DFT results

When N at the S position in Mg3HgS4 [P-43m, cubic] is calculated with the study of a defect (r2SCAN, along one configuration coordinate), the full width at half-maximum (FWHM) of the defect-related PL band at 300 K is 0.47 eV and the defect Huang-Rhys factor S is 18.3.